First-principles data

Li2Cu2UTe4 [No. 12]; r2SCAN+rVV10; Fermi-level density of states: 0.26 per eV per atom
YTiTa2O8 [No. 3]; GGA-PBEsol; average volume per atom: 11.9 A^3/atom
orthorhombic black elemental phosphorus; r2SCAN+rVV10; interband contribution to ε2 at 0.5 eV: 2.2; interband contribution to ε2 at 0.75 eV: 1.6; interband contribution to ε2 at 1 eV: 1.4; interband contribution to ε2 at 1.25 eV: 1.4; interband contribution to ε2 at 1.5 eV: 1.5; interband contribution to ε2 at 2 eV: 3.6
La4PTeS2 [No. 10]; r2SCAN+rVV10; plasma energy ħω_p: 3.22 eV; rms band velocity at the Fermi level: 5.06 ×10⁵ m/s; ρ·λ: 25.2 ×10⁻¹⁶ Ω m²; smallest principal plasma frequency: 2.63 eV; ωp,max: 3.52 eV; resistivity–mean free path product along the best axis: 21.8 ×10⁻¹⁶ Ω m²
ScHf2NiIr2Al3 [No. 38]; r²SCAN; electric field gradient Vzz at Sc: 2.90 ×10²¹ V/m²; EFG asymmetry (Sc): 0.07; abs(CQ) for Sc: 15.4 MHz; highest nuclear quadrupole resonance frequency of scandium: 3.30 MHz
Ag2InGa6 [C2/m]; r²SCAN; formation energy from the elements: 0.08 eV atom⁻¹
AcCoSn2 [Cmcm]; r²SCAN; density of states at the Fermi level with spin-orbit coupling: 0.31 per eV per atom
U4PS3 [No. 166]; HSE; calculated bandgap: 0.00 eV
ordered Cu2Cd0.5Zn0.5O4 [No. 216]; r²SCAN; cutoff MFP giving half of the total lattice thermal conductivity at 300 K by the BTE with the r2SCAN meta-GGA: 78.6 nm; four-phonon contribution to the total scattering rate of heat-carrying phonons at 300 K (BTE, r2SCAN): 3.8 %
In4Al2PAs5 [P3m1]; HSE; formation energy from the elements: -0.41 eV atom⁻¹
TiRh2Au [No. 123]; r²SCAN; unscreened free-electron (Drude) plasma energy: 4.13 eV; minimum principal-axis bare plasma energy ħω_p,min: 3.78 eV; solar absorptivity of the opaque material: 36 %; T_vis of a 10 nm film: 7 %; width of the hyperbolic frequency range: 0.00 eV; average interband ε₂ between 800 and 2500 nm: 32
α-VO(TeO3); r2SCAN+U; rms vibrational amplitude of O in the a direction at 298 K: 0.093 angstrom; rms vibrational amplitude of O in the b direction at 298 K: 0.094 angstrom; rms thermal displacement of O atoms parallel to c at 298 K: 0.088 angstrom
C18H19NO2 [P-1]; r2SCAN+rVV10; per-atom electron population of the occupied N(2p) states: 3.4; centroid of the occupied N 2p PDOS (E_VBM = 0): -5.02 eV
SrPdAl4 [No. 63]; r²SCAN; absorption cross section per unit volume of a small sphere in water from 400 to 700 nm: 15 μm²/μm³; absorption cross section per unit volume of a small sphere in water from 700 to 1350 nm: 4.3 μm²/μm³
Pt2Bi3Sb [P21]; r2SCAN+rVV10; formation energy from the elements: -0.33 eV atom⁻¹
C18H26 [P-1]; HSE; calculated smallest direct gap: 3.87 eV; calculated band gap with SOC: 3.75 eV
AuAlSe2 [P42/m]; HSE; calculated smallest direct gap: 3.91 eV
Li2OsO5 [No. 9]; HSE; calculated bandgap: 2.87 eV
stibnite diantimony trisulfide; derived from AMSET without the carriers' screening of phonons (r2SCAN's bands fitted to HSE06's, with spin-orbit coupling), and from the phonons' Boltzmann equation (r2SCAN+rVV10); figure of merit zT at 600 K and optimal hole doping, with κl scaled from its 300 K value: 0.26
Ba3Zn2Sb4 [No. 12]; r2SCAN+rVV10; plasma energy ħω_p: 1.01 eV; rms band velocity at the Fermi level: 2.06 ×10⁵ m/s; ρ·λ: 106 ×10⁻¹⁶ Ω m²; smallest principal plasma frequency: 0.68 eV; ωp,max: 1.28 eV; resistivity–mean free path product along the best axis: 70.3 ×10⁻¹⁶ Ω m²
Nb3SBr7 [P3m1], S vacancy; r2SCAN+rVV10 with HSE06 band edges; number of unpaired electrons (q = +1): 1; number of unpaired electrons (q = 0): 0.00
a-Sn–Zn–Si–O (24.4 at.% Sn, 10.7 at.% Zn, 1.8 at.% Si and 63.1 at.% O); r2SCAN+rVV10 (remark: a learned potential made the glass); mass density (ρ): 6.138 g/cm^3; E: 111.262 GPa; avg. CN of cations: 5.323; average bond length: 2.037 angstrom; formation energy: -1.775 eV atom⁻¹
ordered Y3GeTe1.5S0.5 [No. 12]; r2SCAN+rVV10; unscreened free-electron (Drude) plasma energy: 3.49 eV; minimum principal-axis bare plasma energy ħω_p,min: 2.72 eV; ħω of the lowest plasmon: 1.04 eV; width of the transparency window above the plasmon: 0.00 eV; solar absorptivity of the opaque material: 62 %; T_vis of a 10 nm film: 45 %
RbSr2BiO5 [No. 71]; r²SCAN; hole effective mass along b: 1.4 mₑ; hole effective mass along [001]: 8.5 mₑ; m*h,a: 19 mₑ